Calculated properties

When cubic La4InTe3 (100) (space group #221) is calculated with RPBE (remark: on the La2InTe side of (100), next to In and La), the E_ads(dissociated N2, adjacent fragments, RPBE) is -2.06 eV.